Simulation summary

crystal; symmetry; case; functional; remark; result
AgIn3P2Se2; P-4m2, No. 115; selenium vacancy (V_Se); DD-RSH-CAM; -; "ε(0/+2) − Ev 0.46 eV; Ec − ε(0/+2) 0.69 eV; ε(-1/0) − Ev 1.06 eV; Ec − ε(-1/0) 0.09 eV"
beta-N4Si3; P63/m, No. 176; nitrogen vacancy next to germanium substituting for silicon (V_N–Ge_Si); PBE0; -; "ε(+1/+3) − Ev 0.54 eV; ε(0/+1) − Ev 3.09 eV; ε(-1/0) − Ev 3.35 eV; ε(-2/-1) − Ev 5.14 eV; ε(-3/-2) − Ev 5.16 eV"
Se2Si; P21/c, No. 14; silicon interstitial (Si_i); DFT-HSE06; -; "ε(+1/+2) − Ev 0.86 eV; Ec − ε(+1/+2) 2.23 eV; ε(0/+1) − Ev 0.90 eV; Ec − ε(0/+1) 2.18 eV; ε(-1/0) − Ev 2.49 eV; Ec − ε(-1/0) 0.59 eV"
InTe; R-3m, No. 166; fluorine substituting for tellurium (F_Te); r²SCAN+rVV10 with HSE06 band edges; -; "ε(-1/+1) − Ev 0.28 eV; Ec − ε(-1/+1) 0.68 eV"
As3Mg2PSi2; C2, No. 5; phosphorus vacancy (V_P); DFT-HSE06; -; "ε(+1/+3) − Ev 0.16 eV; Ec − ε(+1/+3) 1.67 eV; ε(0/+1) − Ev 0.85 eV; Ec − ε(0/+1) 0.99 eV; ε(-1/0) − Ev 1.10 eV; Ec − ε(-1/0) 0.74 eV"
Pt3Se8Ta2; Pbam, No. 55; platinum interstitial (Pt_i); r²SCAN with HSE06 band edges; -; "ε(0/+1) − Ev 0.50 eV; Ec − ε(0/+1) 0.66 eV"
amorphous indium-oxygen (40 at.% In and 60 at.% O); -; nickel substituting for indium (Ni_In), averaged over sites; DFT-r2SCAN; "the same calculation in HSE06 failed its lab check; a learned potential made the glass"; "ε(0/+1) − Ev 0.59 eV; ε(-1/0) − Ev 1.19 eV"
BiInSe3; R3m, No. 160; bismuth interstitial (Bi_i); r²SCAN+rVV10 with HSE06 band edges; further charges may be stable; "ε(-1/+1) − Ev 1.18 eV; Ec − ε(-1/+1) 0.04 eV"
antimonselite (Sb2Se3); -; sodium substituting for antimony (Na_Sb), Wyck. 4c, x/a = 0.03, y/b = 0.25, z/c = 0.17; r²SCAN+rVV10 with HSE06 band edges; further charges may be stable; "ε(-2/0) − Ev 0.35 eV; Ec − ε(-2/0) 1.06 eV"
Zn2SnSe4; I-4; Se vacancy; r²SCAN+rVV10 with HSE06 band edges; -; "ε(+1/+2) − Ev 0.16 eV; Ec − ε(+1/+2) 1.61 eV; ε(0/+1) − Ev 0.35 eV; Ec − ε(0/+1) 1.42 eV"
As2Cd; I4122, No. 98; oxygen substituting for arsenic (O_As); DFT-HSE06; further charges may be stable; "ε(0/+1) − Ev 0.93 eV; Ec − ε(0/+1) 0.00 eV"
double perovskite Ca2O6SbSc; -; calcium vacancy (V_Ca); DFT-HSE06; -; "ε(-2/+2) − Ev 1.30 eV; Ec − ε(-2/+2) 4.49 eV"